1. chalcopyrite BeGeAs2: r²SCAN with spin–orbit coupling (remark: The undoped crystal's own electrons and holes change the coefficient by 10 μV/K or more up to 10¹⁸ per cm³ at 900 K, and the second set's often at heavier doping and lower temperature too. Those values hang on the gap, and on giving electrons and holes the same relaxation time. r2SCAN usually makes a gap too narrow. HSE06 gives these bands a gap of 1.19 eV) undoped conductivity over relaxation time (600 K) 0.0016 ×10¹⁸ per Ω m s, undoped conductivity over relaxation time (900 K) 0.046 ×10¹⁸ per Ω m s
2. delta′-NbN in P63/mmc: r²SCAN with spin–orbit coupling (remark: The undoped crystal's own electrons and holes change the coefficient by 10 μV/K or more up to 10²¹ per cm³ at 300 K, up to 10²¹ at 600 K and up to 10²¹ at 900 K, and the second set's often at heavier doping and lower temperature too. Those values hang on the overlap, and on giving electrons and holes the same relaxation time. r2SCAN can close a real gap. HSE06 gives these bands no gap) undoped conductivity over relaxation time (300 K) 200 ×10¹⁸ per Ω m s, undoped conductivity over relaxation time (600 K) 200 ×10¹⁸ per Ω m s, undoped conductivity over relaxation time (900 K) 200 ×10¹⁸ per Ω m s